Computed values

rev-vdW-DF2 gives bcc elemental tantalum an electronic density of states near the Fermi level (within about 0.4 eV) of 1.362 states/eV per atom.

r²SCAN predicts that LaRu2Ge2 [I4/mmm] has a plasma energy ħω_p (r2SCAN) of 3.98 eV, a r2SCAN square-wire resistivity ρ (w = 8 nm, T = 300 K) of 21.4 μΩ cm, a Ziman resistivity ρe-ph at T = 77 K (r²SCAN) of 3.28 μΩ cm, a phonon-limited temperature coefficient of resistivity α (r2SCAN, 300 K) of 0.36 % per K, a τ_Drude (300 K, r2SCAN) of 15.9 fs and a ratio of the largest to the smallest principal resistivity of 2.73.